DFT results

r²SCAN run on BaMgGa3 (space group Cmcm) finished: ε_2 at 0.5 eV excluding the intraband (Drude) term = 50, ε_2 at 0.75 eV excluding the intraband (Drude) term = 29, ε_2 at 1 eV excluding the intraband (Drude) term = 21, ε_2 at 1.25 eV excluding the intraband (Drude) term = 21, ε_2 at 1.5 eV excluding the intraband (Drude) term = 19, ε_2 at 2 eV excluding the intraband (Drude) term = 17
r²SCAN run on Mg2NiAuN (space group P4/mmm) finished: ε_2 at 0.5 eV excluding the intraband (Drude) term = 84, ε_2 at 0.75 eV excluding the intraband (Drude) term = 48, ε_2 at 1 eV excluding the intraband (Drude) term = 27, ε_2 at 1.25 eV excluding the intraband (Drude) term = 22, ε_2 at 1.5 eV excluding the intraband (Drude) term = 23, ε_2 at 2 eV excluding the intraband (Drude) term = 19
r²SCAN run on Ba2RhPd (space group P21/m) finished: ε_2 at 0.5 eV excluding the intraband (Drude) term = 3.8, ε_2 at 0.75 eV excluding the intraband (Drude) term = 7.9, ε_2 at 1 eV excluding the intraband (Drude) term = 7.9, ε_2 at 1.25 eV excluding the intraband (Drude) term = 9.3, ε_2 at 1.5 eV excluding the intraband (Drude) term = 14, ε_2 at 2 eV excluding the intraband (Drude) term = 14
r²SCAN run on Ti6MoZn5 (space group Cmmm) finished: ε_2 at 3 eV excluding the intraband (Drude) term = 18, ε_2 at 5 eV excluding the intraband (Drude) term = 7.2
r²SCAN run on AgGa6Al (space group P-1) finished: ε_2 at 0.5 eV excluding the intraband (Drude) term = 141, ε_2 at 0.75 eV excluding the intraband (Drude) term = 105, ε_2 at 1 eV excluding the intraband (Drude) term = 81, ε_2 at 1.25 eV excluding the intraband (Drude) term = 60, ε_2 at 1.5 eV excluding the intraband (Drude) term = 50, ε_2 at 2 eV excluding the intraband (Drude) term = 31
r²SCAN run on Hf3VFe4 (space group P4/mmm) finished: ε_2 at 3 eV excluding the intraband (Drude) term = 18, ε_2 at 5 eV excluding the intraband (Drude) term = 10
r2SCAN+rVV10 run on Ca6AuBi5 (space group Cmmm) finished: ε_2 at 0.5 eV excluding the intraband (Drude) term = 12, ε_2 at 0.75 eV excluding the intraband (Drude) term = 12, ε_2 at 1 eV excluding the intraband (Drude) term = 13, ε_2 at 1.25 eV excluding the intraband (Drude) term = 25, ε_2 at 1.5 eV excluding the intraband (Drude) term = 21, ε_2 at 2 eV excluding the intraband (Drude) term = 10
r2SCAN+rVV10 run on K2PdVSe4 (space group Fddd) finished: ε_2 at 0.5 eV excluding the intraband (Drude) term = 11, ε_2 at 0.75 eV excluding the intraband (Drude) term = 5.6, ε_2 at 1 eV excluding the intraband (Drude) term = 2.0, ε_2 at 1.25 eV excluding the intraband (Drude) term = 2.8, ε_2 at 1.5 eV excluding the intraband (Drude) term = 3.6, ε_2 at 2 eV excluding the intraband (Drude) term = 6.5
r²SCAN run on Y5Rh4Ga (space group P4/mmm) finished: ε_2 at 0.5 eV excluding the intraband (Drude) term = 75, ε_2 at 0.75 eV excluding the intraband (Drude) term = 56, ε_2 at 1 eV excluding the intraband (Drude) term = 32, ε_2 at 1.25 eV excluding the intraband (Drude) term = 25, ε_2 at 1.5 eV excluding the intraband (Drude) term = 17, ε_2 at 2 eV excluding the intraband (Drude) term = 11
r²SCAN run on Sc3Ru2Ge (space group P4/mmm) finished: ε_2 at 3 eV excluding the intraband (Drude) term = 15, ε_2 at 5 eV excluding the intraband (Drude) term = 11
r²SCAN run on Sr2Ag3In2 (space group Cmcm) finished: ε_2 at 3 eV excluding the intraband (Drude) term = 11, ε_2 at 5 eV excluding the intraband (Drude) term = 3.1
r²SCAN run on Y3AgCd3Ga2 (space group P-62m) finished: ε_2 at 0.5 eV excluding the intraband (Drude) term = 55, ε_2 at 0.75 eV excluding the intraband (Drude) term = 28, ε_2 at 1 eV excluding the intraband (Drude) term = 20, ε_2 at 1.25 eV excluding the intraband (Drude) term = 22, ε_2 at 1.5 eV excluding the intraband (Drude) term = 19, ε_2 at 2 eV excluding the intraband (Drude) term = 22
r²SCAN run on LaPt6Ge3Si (space group P-6m2) finished: ε_2 at 0.5 eV excluding the intraband (Drude) term = 49, ε_2 at 0.75 eV excluding the intraband (Drude) term = 47, ε_2 at 1 eV excluding the intraband (Drude) term = 42, ε_2 at 1.25 eV excluding the intraband (Drude) term = 26, ε_2 at 1.5 eV excluding the intraband (Drude) term = 21, ε_2 at 2 eV excluding the intraband (Drude) term = 17
r²SCAN run on Nb2IrZn (space group Pmmm) finished: ε_2 at 0.5 eV excluding the intraband (Drude) term = 64, ε_2 at 0.75 eV excluding the intraband (Drude) term = 54, ε_2 at 1 eV excluding the intraband (Drude) term = 36, ε_2 at 1.25 eV excluding the intraband (Drude) term = 25, ε_2 at 1.5 eV excluding the intraband (Drude) term = 23, ε_2 at 2 eV excluding the intraband (Drude) term = 22
r²SCAN run on ScTiCu4GaAl (space group P4/mmm) finished: ε_2 at 0.5 eV excluding the intraband (Drude) term = 33, ε_2 at 0.75 eV excluding the intraband (Drude) term = 21, ε_2 at 1 eV excluding the intraband (Drude) term = 17, ε_2 at 1.25 eV excluding the intraband (Drude) term = 24, ε_2 at 1.5 eV excluding the intraband (Drude) term = 22, ε_2 at 2 eV excluding the intraband (Drude) term = 13
r²SCAN run on SmCo4B (space group P6/mmm) finished: ε_2 at 3 eV excluding the intraband (Drude) term = 15, ε_2 at 5 eV excluding the intraband (Drude) term = 7.1